| Compound | Symmetry | Functional | Unit-cell volume [Å³] | Number of atoms in the cell | Volume per atom [Å³] |
|---|---|---|---|---|---|
| AlFe₈Ir₃ | Imm2 | r²SCAN | 305.5 | 24 | 12.73 |